Al7CuSr2 [P-4m2]
functional: r2SCAN
shortest Al–Al bond length: 2.59 angstrom
minimum Cu–Al interatomic distance: 2.59 angstrom
minimum Sr–Al interatomic distance: 3.34 angstrom

SrLaNi2P2 [P-3m1]
functional: r2SCAN
minimum Ni–P interatomic distance: 2.29 angstrom
minimum La–Ni interatomic distance: 3.07 angstrom
minimum Sr–P interatomic distance: 3.17 angstrom

AgScF4 [Cmmm]
functional: r2SCAN
minimum Sc–F interatomic distance: 1.96 angstrom
minimum Ag–F interatomic distance: 2.40 angstrom

Ba2Zn5In [Cmcm]
functional: r2SCAN
shortest Zn–Zn bond length: 2.60 angstrom
minimum Zn–In interatomic distance: 2.82 angstrom
minimum Ba–Zn interatomic distance: 3.29 angstrom

BiLa4Sb2As [P2/m]
functional: r2SCAN+rVV10
minimum La–As interatomic distance: 3.17 angstrom
minimum La–Sb interatomic distance: 3.22 angstrom
minimum La–Bi interatomic distance: 3.25 angstrom

GaRhCa [Pnma]
functional: r2SCAN
minimum Rh–Ga interatomic distance: 2.53 angstrom
minimum Ca–Rh interatomic distance: 2.98 angstrom

Pu3PaNa3Se8 [R-3m]
functional: r2SCAN+rVV10
minimum Pa–Se interatomic distance: 2.86 angstrom
minimum Pu–Se interatomic distance: 2.92 angstrom
minimum Na–Se interatomic distance: 3.02 angstrom

C12H10N2S2 [P21]
functional: r2SCAN+rVV10
minimum C–H interatomic distance: 1.08 angstrom
minimum C–N interatomic distance: 1.29 angstrom
shortest C–C bond length: 1.37 angstrom
minimum C–S interatomic distance: 1.71 angstrom

Ni4YP3 [P4/mmm]
functional: r2SCAN
minimum Ni–P interatomic distance: 2.24 angstrom
minimum Y–P interatomic distance: 2.93 angstrom

AlCaSr2 [P4/mmm]
functional: r2SCAN
minimum Sr–Al interatomic distance: 3.41 angstrom
shortest Ca–Ca bond length: 3.99 angstrom

Sc3P2 [Pnma]
functional: r2SCAN
minimum Sc–P interatomic distance: 2.61 angstrom

MnMgBaTe3 [Cmcm]
functional: r2SCAN+rVV10
minimum Mn–Te interatomic distance: 2.68 angstrom
minimum Mg–Te interatomic distance: 2.98 angstrom
minimum Ba–Te interatomic distance: 3.52 angstrom

CuSr2O2Cl2 [I4/mmm]
functional: r2SCAN
minimum Cu–O interatomic distance: 1.98 angstrom
minimum Sr–O interatomic distance: 2.60 angstrom
minimum Cu–Cl interatomic distance: 2.88 angstrom

CoO2 [Pnma]
functional: r2SCAN+U
minimum Co–O interatomic distance: 1.82 angstrom

TiMnRhSi [F-43m]
functional: r2SCAN
minimum Mn–Si interatomic distance: 2.54 angstrom
minimum Rh–Si interatomic distance: 2.54 angstrom
minimum Ti–Mn interatomic distance: 2.54 angstrom

Bi2YK3Te6 [C2/m]
functional: r2SCAN+rVV10
minimum Y–Te interatomic distance: 3.11 angstrom
minimum Bi–Te interatomic distance: 3.15 angstrom
minimum K–Te interatomic distance: 3.49 angstrom

Ag3YS3 [R-3]
functional: r2SCAN
minimum Ag–S interatomic distance: 2.53 angstrom
minimum Y–S interatomic distance: 2.74 angstrom

VTiO4 [P21/c]
functional: r2SCAN+U
minimum V–O interatomic distance: 1.89 angstrom
minimum Ti–O interatomic distance: 1.94 angstrom

NdPrGeI2 [P3m1]
functional: r2SCAN+rVV10
minimum Nd–Ge interatomic distance: 3.00 angstrom
minimum Pr–Ge interatomic distance: 3.02 angstrom
minimum Nd–I interatomic distance: 3.24 angstrom
minimum Pr–I interatomic distance: 3.26 angstrom

Al2Ca5Sb6 [Pbam]
functional: r2SCAN+rVV10
minimum Al–Sb interatomic distance: 2.67 angstrom
minimum Ca–Sb interatomic distance: 3.14 angstrom

YP5 [P21/m]
functional: r2SCAN
shortest P–P bond length: 2.16 angstrom
minimum Y–P interatomic distance: 2.94 angstrom

Ga4Ir5Sc [P4/mmm]
functional: r2SCAN
minimum Ir–Ga interatomic distance: 2.56 angstrom
minimum Sc–Ir interatomic distance: 2.85 angstrom

InSc7S5 [Cmcm]
functional: r2SCAN
minimum Sc–S interatomic distance: 2.53 angstrom
minimum Sc–In interatomic distance: 2.95 angstrom

NiCu2GeO4 [P2/m]
functional: r2SCAN+U
minimum Cu–O interatomic distance: 1.84 angstrom
minimum Ge–O interatomic distance: 1.86 angstrom
minimum Ni–O interatomic distance: 2.04 angstrom

Pu2CrK3S6 [C2/m]
functional: r2SCAN
minimum Cr–S interatomic distance: 2.53 angstrom
minimum Pu–S interatomic distance: 2.79 angstrom
minimum K–S interatomic distance: 3.13 angstrom

C7H8N2O4S [P-1]
functional: r2SCAN+rVV10
minimum H–N interatomic distance: 1.02 angstrom
minimum C–H interatomic distance: 1.08 angstrom
minimum O–N interatomic distance: 1.23 angstrom
shortest C–C bond length: 1.39 angstrom
minimum O–S interatomic distance: 1.44 angstrom

Ga2Nb2Y [I4/mmm]
functional: r2SCAN
shortest Ga–Ga bond length: 2.45 angstrom
minimum Nb–Ga interatomic distance: 2.74 angstrom
minimum Y–Ga interatomic distance: 3.06 angstrom

CeCl2F4 [P2/m]
functional: r2SCAN+rVV10
shortest Cl–Cl bond length: 1.99 angstrom
minimum Ce–F interatomic distance: 2.27 angstrom

MoZn7 [Fm-3m]
functional: r2SCAN
minimum Mo–Zn interatomic distance: 2.72 angstrom
shortest Zn–Zn bond length: 2.72 angstrom

RuCu2BiO6 [C2/c]
functional: r2SCAN+U
minimum Cu–O interatomic distance: 1.89 angstrom
minimum Ru–O interatomic distance: 1.92 angstrom
minimum Bi–O interatomic distance: 2.13 angstrom

HgPd5Se [P4/mmm]
functional: r2SCAN
minimum Pd–Se interatomic distance: 2.53 angstrom
minimum Pd–Hg interatomic distance: 2.86 angstrom

CrTlS2 [R3m]
functional: r2SCAN
minimum Cr–S interatomic distance: 2.43 angstrom
minimum Tl–S interatomic distance: 3.19 angstrom